DFT results

[r²SCAN] Ca2MgAu9Zn2 (C222): nearest neighbours (Au–Zn) = 2.67 Å, nearest neighbours (Mg–Zn) = 2.67 Å, nearest neighbours (Au–Au) = 2.80 Å, nearest neighbours (Ca–Au) = 2.98 Å
[r2SCAN+rVV10] C₁₄H₁₂O₄S (Cc, monoclinic): nearest neighbours (C–H) = 1.08 Å, nearest neighbours (C–O) = 1.24 Å, nearest neighbours (C–C) = 1.36 Å, nearest neighbours (O–S) = 1.43 Å
[r²SCAN] CeHTe (P6̄m2, hexagonal): nearest neighbours (Ce–H) = 2.41 Å, nearest neighbours (Ce–Te) = 3.27 Å
[r2SCAN+rVV10] KUTiTe₅ (Pmma, orthorhombic): nearest neighbours (Ti–Te) = 2.77 Å, nearest neighbours (Te–Te) = 3.06 Å, nearest neighbours (U–Te) = 3.08 Å, nearest neighbours (K–Te) = 3.79 Å
[r²SCAN] VCrPd₆ (P4/mmm, tetragonal): nearest neighbours (Pd–Pd) = 2.72 Å, nearest neighbours (V–Pd) = 2.72 Å, nearest neighbours (Cr–Pd) = 2.75 Å
[r²SCAN] La₃ReO₈ (Cmcm, orthorhombic): nearest neighbours (Re–O) = 1.82 Å, nearest neighbours (La–O) = 2.33 Å
[r²SCAN] pyrochlore erbium titanate: nearest neighbours (Ti–O) = 1.95 Å, nearest neighbours (Er–O) = 2.17 Å
[r²SCAN] Tm₃SbO₇ (Cmcm, orthorhombic): nearest neighbours (Sb–O) = 1.96 Å, nearest neighbours (Tm–O) = 2.16 Å
[r2SCAN+rVV10] C7H5Cl3O (P21/c): nearest neighbours (C–H) = 1.08 Å, nearest neighbours (C–O) = 1.35 Å, nearest neighbours (C–C) = 1.39 Å, nearest neighbours (C–Cl) = 1.72 Å
[r²SCAN] MgMn₆GaGe₅ (Cm, monoclinic): nearest neighbours (Mn–Ge) = 2.50 Å, nearest neighbours (Ga–Ge) = 2.59 Å, nearest neighbours (Mg–Ga) = 2.72 Å
[r2SCAN+U] K₂CoF₆ (Fm3̄m, cubic): nearest neighbours (Co–F) = 1.79 Å, nearest neighbours (K–F) = 2.86 Å
[r²SCAN] AgPd(CO3)2 (P-1): nearest neighbours (C–O) = 1.26 Å, nearest neighbours (Pd–O) = 2.05 Å, nearest neighbours (Ag–O) = 2.37 Å
[r2SCAN+U] Cs₂CuNi₃F₁₂ (R3̄m, rhombohedral): nearest neighbours (Cu–F) = 1.89 Å, nearest neighbours (Ni–F) = 1.92 Å, nearest neighbours (Cs–F) = 3.12 Å
[r2SCAN+rVV10] Hf₂VTe₆ (C2/m, monoclinic): nearest neighbours (V–Te) = 2.77 Å, nearest neighbours (Hf–Te) = 2.83 Å
[r²SCAN] NaCa2ReO6 (P21/c): nearest neighbours (Re–O) = 1.87 Å, nearest neighbours (Na–O) = 2.28 Å, nearest neighbours (Ca–O) = 2.30 Å
[r²SCAN] Zr₁₀C₉ (C2/c, monoclinic): nearest neighbours (Zr–C) = 2.22 Å